Calculated properties

Crystal & Symmetry & Method & Result \\
\hline
Fe4Al3 & I4/mmm & PBEsol & plasma energy (carriers by spin, each) 1.9 eV; states at Fermi level (carriers by spin, each) 0.27 per eV per atom; electron phonon coupling lambda (carriers by spin, each) 0.39; transport electron phonon coupling (carriers by spin, each) 0.31 \\
tetragonal Y2TaNbSi2 & P-4m2 & PBEsol & plasma energy (carriers by spin, majority) 2.6 eV; states at Fermi level (carriers by spin, majority) 0.33 per eV per atom; electron phonon coupling lambda (carriers by spin, majority) 0.35; transport electron phonon coupling (carriers by spin, majority) 0.38; plasma energy (carriers by spin, minority) 2.1 eV; states at Fermi level (carriers by spin, minority) 0.32 per eV per atom \\
Sr2Au3ZnGe4 & P-4m2 & r2SCAN & plasma energy 4.7 eV; root mean square Fermi speed 0.74 ×10⁶ m/s; coupling weighted logarithmic mean phonon energy 8.6 meV; coupling weighted root mean square phonon energy 12 meV; lambda times mean square phonon energy 91 meV²; phonon energy below which half of lambda lies 8.1 meV \\
hexagonal SmPtSn & P-62m & r2SCAN & plasma energy (a) 2.1 eV; plasma energy (c) 3.5 eV \\
hexagonal LaNiP & P63/mmc & r2SCAN & plasma energy (a) 2.7 eV; plasma energy (c) 1.3 eV \\
tetragonal Ta4CoP & P4/mcc & r2SCAN & plasma energy (a) 1.9 eV; plasma energy (c) 2.2 eV \\
orthorhombic CaAuAl & Pnma & PBEsol with spin–orbit coupling & plasma energy 3.6 eV; root mean square Fermi speed 0.51 ×10⁶ m/s; states of both spins at Fermi level 0.39 per eV per atom; electron phonon coupling lambda 0.28; transport electron phonon coupling 0.28; phonon energy below which half of the transport coupling lies 17 meV \\
hexagonal InNbS2 & P-6m2 & r2SCAN & plasma energy (a) 3.4 eV; plasma energy (c) 2.6 eV \\
tetragonal La5PtSe4 & I4/mmm & PBEsol with spin–orbit coupling & plasma energy 3.0 eV; root mean square Fermi speed 0.43 ×10⁶ m/s; states of both spins at Fermi level 0.53 per eV per atom; electron phonon coupling lambda 0.32; transport electron phonon coupling 0.35; phonon energy below which half of the transport coupling lies 11 meV \\
D023 ZrAl3 & I4/mmm & r2SCAN & plasma energy 4.5 eV; root mean square Fermi speed 0.74 ×10⁶ m/s; coupling weighted logarithmic mean phonon energy 27 meV; coupling weighted root mean square phonon energy 30 meV; lambda times mean square phonon energy 160 meV²; phonon energy below which half of lambda lies 28 meV \\
tetragonal Nb8In & I4/mmm & r2SCAN & plasma energy 4.5 eV; root mean square Fermi speed 0.38 ×10⁶ m/s; states of both spins at Fermi level 1.01 per eV per atom; electron phonon coupling lambda 1.00; transport electron phonon coupling 0.95; phonon energy below which half of the transport coupling lies 15 meV \\
zirconium carbosulfide MAX phase & - & r2SCAN & plasma energy 3.3 eV; root mean square Fermi speed 0.62 ×10⁶ m/s; states of both spins at Fermi level 0.17 per eV per atom; electron phonon coupling lambda 0.16; transport electron phonon coupling 0.17; phonon energy below which half of the transport coupling lies 28 meV \\
trigonal Rh3Zn2Sn & P-3m1 & r2SCAN & plasma energy 4.6 eV; root mean square Fermi speed 0.67 ×10⁶ m/s; states of both spins at Fermi level 0.26 per eV per atom; electron phonon coupling lambda 0.07; transport electron phonon coupling 0.09; phonon energy below which half of the transport coupling lies 16 meV \\
tetragonal SrPd2P2 & I4/mmm & r2SCAN & plasma energy 5.0 eV; root mean square Fermi speed 0.68 ×10⁶ m/s; coupling weighted logarithmic mean phonon energy 12 meV; coupling weighted root mean square phonon energy 18 meV; lambda times mean square phonon energy 170 meV²; phonon energy below which half of lambda lies 10 meV \\
hexagonal Nb3Te4 & P63/m & r2SCAN & plasma energy (a) 0.46 eV; plasma energy (c) 2.8 eV \\
YAlC & Cmcm & r2SCAN & plasma energy 2.8 eV; root mean square Fermi speed 0.63 ×10⁶ m/s; coupling weighted logarithmic mean phonon energy 32 meV; coupling weighted root mean square phonon energy 44 meV; lambda times mean square phonon energy 350 meV²; phonon energy below which half of lambda lies 33 meV \\
tetragonal BiIn3Te2 & I4/mmm & PBEsol with spin–orbit coupling & plasma energy (a) 6.0 eV; plasma energy (c) 4.3 eV \\
tetragonal ScMgRh4Al2 & P4/mmm & r2SCAN & plasma energy 4.3 eV; root mean square Fermi speed 0.69 ×10⁶ m/s; coupling weighted logarithmic mean phonon energy 21 meV; coupling weighted root mean square phonon energy 26 meV; lambda times mean square phonon energy 55 meV²; phonon energy below which half of lambda lies 20 meV \\
YIrSi3 & I4mm & r2SCAN & plasma energy (a) 4.2 eV; plasma energy (c) 4.2 eV \\
LaNiAg & Cmcm & r2SCAN & plasma energy (a) 4.0 eV; plasma energy (b) 3.5 eV; plasma energy (c) 4.2 eV \\
Dy5Ni2Sb & I4/mcm & r2SCAN & plasma energy (a) 2.0 eV; plasma energy (c) 2.2 eV \\
orthorhombic DyOsB2 & Pnma & r2SCAN & plasma energy 1.9 eV; root mean square Fermi speed 0.22 ×10⁶ m/s; states of both spins at Fermi level 0.34 per eV per atom; electron phonon coupling lambda 0.61; transport electron phonon coupling 0.59; phonon energy below which half of the transport coupling lies 17 meV \\
hexagonal ThRhGa & P-62m & PBEsol with spin–orbit coupling & plasma energy (a) 2.8 eV; plasma energy (c) 3.8 eV \\
orthorhombic CuAl & Cmcm & r2SCAN & plasma energy 8.2 eV; root mean square Fermi speed 1.20 ×10⁶ m/s; coupling weighted logarithmic mean phonon energy 17 meV; coupling weighted root mean square phonon energy 24 meV; lambda times mean square phonon energy 170 meV²; phonon energy below which half of lambda lies 16 meV \\